DFT results

hexagonal close-packed rhenium, at 600 K by r2SCAN (remark: metallic, and in good metals electrons carry most of the heat; by r2SCAN, their part is 49 W/(m K) at 300 K; the lattice part leaves out scattering by electrons, so may be too high) → lattice thermal conductivity (a) 21 W/(m K), lattice thermal conductivity (b) 21 W/(m K), lattice thermal conductivity (c) 29 W/(m K)
Sr2IrN in I-42d by r2SCAN+rVV10 → interband ε2 (0.5 eV) 16, interband ε2 (0.75 eV) 19, interband ε2 (1 eV) 14, interband ε2 (1.25 eV) 16, interband ε2 (1.5 eV) 7.9, interband ε2 (2 eV) 7.3
TiPtP in P-62m by r2SCAN → magnetisation 0.050 T, spin polarisation at Fermi level -31 %
wurtz-kesterite Li2ZnSnSe4, N substitutional on Se, site 2a at 0.12 0.18 0.5 by r2SCAN with HSE06 band edges (remark: further charges may be stable) → zero phonon line (electron capture at charge 0) 1.69 eV, relaxation energy (electron capture at charge 0) 0.46 eV, mean phonon energy (electron capture at charge 0) 35 meV, lower bound on the Huang Rhys factor (electron capture at charge 0) 13.1, classical barrier to nonradiative capture (electron capture at charge 0) 0.84 eV, emission peak if radiative (electron capture at charge 0) 1.24 eV